1. LiH3F4 [R-3c]: r²SCAN m*_DOS (electrons) 0.62 m0, conduction-band effective DOS at 300 K 1.2e+19 cm⁻³, CB1–CB2 separation 3.66 eV, hole effective mass mh* 5.2 m0, hole DOS mass mdh 5.2 m0, hole effective density of states (Nv) at 300 K 3e+20 cm⁻³
2. ScInS2 [R3m]: r²SCAN m*_DOS (electrons) 1.3 m0, conduction-band effective DOS at 300 K 3.8e+19 cm⁻³, CB1–CB2 separation 0.78 eV, hole effective mass mh* 0.34 m0, hole DOS mass mdh 0.45 m0, hole effective density of states (Nv) at 300 K 7.7e+18 cm⁻³
3. BaGeSi [P2_13]: r²SCAN m*_DOS (electrons) 2.1 m0, conduction-band effective DOS at 300 K 7.8e+19 cm⁻³, CB1–CB2 separation 0.40 eV, hole effective mass mh* 0.24 m0, hole DOS mass mdh 0.79 m0, hole effective density of states (Nv) at 300 K 1.7e+19 cm⁻³
4. BaS4O13 [C2/c]: r²SCAN m*_DOS (electrons) 0.85 m0, conduction-band effective DOS at 300 K 2e+19 cm⁻³, CB1–CB2 separation 0.30 eV, hole effective mass mh* 20 m0, hole DOS mass mdh 19 m0, hole effective density of states (Nv) at 300 K 2.1e+21 cm⁻³
5. RbCuS [Pnma]: r²SCAN+rVV10 m*_DOS (electrons) 0.83 m0, conduction-band effective DOS at 300 K 1.9e+19 cm⁻³, CB1–CB2 separation 0.07 eV, hole effective mass mh* 1.0 m0, hole DOS mass mdh 5.4 m0, hole effective density of states (Nv) at 300 K 3.2e+20 cm⁻³
6. Cs2AmBr6 [P-3m1]: r²SCAN+rVV10 m*_DOS (electrons) 3.3 m0, conduction-band effective DOS at 300 K 1.5e+20 cm⁻³, splitting between the lowest CB and the next like-spin CB 0.05 eV, exchange splitting between the conduction band minima of the two spin channels 2.54 eV, hole effective mass mh* 1.5 m0, hole DOS mass mdh 1.1 m0
7. C4H10N2O [P21/c]: r²SCAN+rVV10 m*_DOS (electrons) 11 m0, conduction-band effective DOS at 300 K 9.2e+20 cm⁻³, CB1–CB2 separation 0.00 eV, hole effective mass mh* 22 m0, hole DOS mass mdh 21 m0, hole effective density of states (Nv) at 300 K 2.4e+21 cm⁻³
8. RbFeTeO6 [P312]: r²SCAN+U m*_DOS (electrons) 3.1 m0, conduction-band effective DOS at 300 K 1.4e+20 cm⁻³, splitting between the lowest CB and the next like-spin CB 0.46 eV, exchange splitting between the conduction band minima of the two spin channels 0.43 eV, hole effective mass mh* 9.7 m0, hole DOS mass mdh 15 m0
9. Sn2IF3 [C222_1]: r²SCAN m*_DOS (electrons) 0.58 m0, conduction-band effective DOS at 300 K 1.1e+19 cm⁻³, CB1–CB2 separation 0.13 eV, hole effective mass mh* 0.82 m0, hole DOS mass mdh 0.87 m0, hole effective density of states (Nv) at 300 K 2e+19 cm⁻³
10. Ti2NiPtGe2 [Pm]: r²SCAN m*_DOS (electrons) 1.6 m0, conduction-band effective DOS at 300 K 5.1e+19 cm⁻³, CB1–CB2 separation 0.32 eV, hole effective mass mh* 1.8 m0, hole DOS mass mdh 2.9 m0, hole effective density of states (Nv) at 300 K 1.3e+20 cm⁻³
11. SrCdB2O5 [C2/c]: r²SCAN m*_DOS (electrons) 0.49 m0, conduction-band effective DOS at 300 K 8.7e+18 cm⁻³, CB1–CB2 separation 0.88 eV, hole effective mass mh* 5.7 m0, hole DOS mass mdh 9.0 m0, hole effective density of states (Nv) at 300 K 6.8e+20 cm⁻³
12. Ag3GeF7 [Cm]: r²SCAN m*_DOS (electrons) 0.59 m0, conduction-band effective DOS at 300 K 1.1e+19 cm⁻³, CB1–CB2 separation 4.02 eV, hole effective mass mh* 5.0 m0, hole DOS mass mdh 6.2 m0, hole effective density of states (Nv) at 300 K 3.9e+20 cm⁻³